DFT results

DFT-PBEsol gives Cs3BAs2 [C2/c] a unit cell volume (24 atoms) of 904.7 Å³.

SevenNet-0 (machine-learned potential) gives Mg3ZnS2O2 [Cmmm] a unit cell volume of 225.4 Å³, a number of formula units Z of 2 and a volume per atom of 14.09 Å³.

DFT-r2SCAN predicts that CaCuP [P6_3/mmc] has a unit cell volume of 109.9 Å³ and a number of formula units Z of 2.

DFT-r2SCAN gives YFeB [P4/nmm] a unit cell volume of 95.45 Å³ and a number of atoms in the cell of 6.

SevenNet-0 (machine-learned potential) gives Y3Ag2Al [P4/mmm] a unit cell volume of 145.3 Å³, a number of formula units Z of 1 and a volume per atom of 24.21 Å³.

DFT-HSE06 predicts that Ruddlesden-Popper Ba2ZrO4 [I4/mmm] has a unit cell volume (Z = 2) of 235.2 Å³.

DFT-PBEsol predicts that MoSbF6 [R-3] has a unit cell volume (hexagonal axes, 24 atoms) of 388.8 Å³.

DFT-r2SCAN gives K2Li2ThO4 [C2/m] a unit cell volume of 275.2 Å³ and a number of atoms in the cell of 18.

MACE-MPA-0 (machine-learned potential) gives Ca2MgN6C6O6 [R-3] a unit cell volume (hexagonal axes, 63 atoms) of 652.9 Å³.

HSEsol+SOC predicts that TaRu5 [P4/mmm] has a unit cell volume (6 atoms) of 82.80 Å³ and a volume per atom of 13.80 Å³.

SCAN predicts that YAlO3 [R3m] has a unit cell volume (hexagonal axes) of 175.9 Å³, a number of formula units Z of 3 and a volume per atom of 11.73 Å³.

DFT-r2SCAN gives Li3PdH4 [Pm-3m] a unit cell volume of 60.96 Å³ and a number of formula units Z of 1.

DFT-r2SCAN gives Sc8CoGa3 [P6_3mc] a unit cell volume (Z = 2) of 480.2 Å³.

DFT-r2SCAN predicts that Ti2CrRu [P4/mmm] has a unit cell volume (4 atoms) of 58.04 Å³ and a volume per atom of 14.51 Å³.

rVV10 gives CClSb [I4mm] a unit cell volume (Z = 2) of 206.0 Å³.

PET-MAD-S 1.6 (machine-learned potential) gives Y2In3GaN6 [Cm] a unit cell volume (24 atoms) of 376.4 Å³.

DFT (LDA) gives YSn3 [Pm-3m] a unit cell volume of 97.51 Å³ and a number of atoms in the cell of 4.

DFT-r2SCAN predicts that Zr3SnN [Pm-3m] has a unit cell volume of 92.10 Å³ and a number of atoms in the cell of 5.

DFT (LDA) gives MoRuHg [I4mm] a unit cell volume of 95.70 Å³, a number of atoms in the cell of 6 and a volume per atom of 15.95 Å³.

DFT-PBEsol predicts that 4H-Ag [P6_3/mmc] has a unit cell volume (4 atoms) of 66.63 Å³.

r2SCAN+D4 predicts that GaGe2IBr6 [P-1] has a unit cell volume of 673.2 Å³ and a number of atoms in the cell of 20.

MACE-MPA-0 (machine-learned potential) predicts that Rb3NbO4 [Imm2] has a unit cell volume of 401.1 Å³ and a number of atoms in the cell of 16.

DFT-PBEsol gives body-centered tetragonal In a unit cell volume of 51.18 Å³ and a number of atoms in the cell of 2.

DFT-r2SCAN predicts that Li3(SO4)I [P6_3mc] has a unit cell volume of 259.0 Å³ and a number of formula units Z of 2.